Calculated properties

1. RuRh₄Pt₄ (No. 139): r2SCAN interband ε_2 averaged over 800–2500 nm 97
2. MgFeRh₄Ga₂ (No. 123): r2SCAN interband ε_2 averaged over 800–2500 nm 25
3. Ba₂RuPdGa₆ (No. 166): r2SCAN interband ε_2 averaged over 800–2500 nm 36
4. FeNi₄Ir (No. 65): r2SCAN interband ε_2 averaged over 800–2500 nm 63
5. SrLaCuSi₃ (No. 69): r2SCAN interband ε_2 averaged over 800–2500 nm 15
6. Hf3Rh4Cu (Pmmm): r2SCAN interband ε_2 averaged over 800–2500 nm 24
7. Ni4Ga3Al (P4/mmm): r2SCAN interband ε_2 averaged over 800–2500 nm 3.2
8. TiSnS₂ (No. 194): r2SCAN interband ε_2 averaged over 800–2500 nm 14
9. Ta₄GeP (No. 124): r2SCAN interband ε_2 averaged over 800–2500 nm 42
10. BaIn₂Sn (No. 11): r2SCAN interband ε_2 averaged over 800–2500 nm 27
11. Mn₂TeSe₂ (No. 71): r2SCAN interband ε_2 averaged over 800–2500 nm 21
12. Hf₂CoGe₂ (No. 12): r2SCAN interband ε_2 averaged over 800–2500 nm 29
13. ordered Sc₂Mg₀.₅Zn₀.₅Ga (No. 166): r2SCAN interband ε_2 averaged over 800–2500 nm 21
14. Ba₃Ge₂Sb₂ (No. 71): r2SCAN+rVV10 interband ε_2 averaged over 800–2500 nm 15
15. BaGeP (No. 11): r2SCAN+rVV10 interband ε_2 averaged over 800–2500 nm 5.7
16. Ca3Pd2Si4 (C2/m): r2SCAN interband ε_2 averaged over 800–2500 nm 23
17. NiSiSb (No. 14): r2SCAN interband ε_2 averaged over 800–2500 nm 25
18. Sr₇La (No. 225): r2SCAN interband ε_2 averaged over 800–2500 nm 24
19. Mg₄Rh₂AlSi (No. 187): r2SCAN interband ε_2 averaged over 800–2500 nm 16
20. Sc₂Ir₂Zn (No. 15): r2SCAN interband ε_2 averaged over 800–2500 nm 32
21. Pd₄Cu₅Au (No. 123): r2SCAN interband ε_2 averaged over 800–2500 nm 31
22. Ti₂FeB₂ (No. 65): r2SCAN interband ε_2 averaged over 800–2500 nm 27
23. Zr₂Ni₃Si (No. 194): r2SCAN interband ε_2 averaged over 800–2500 nm 48
24. ThIrIn5 (P4/mmm): r2SCAN interband ε_2 averaged over 800–2500 nm 24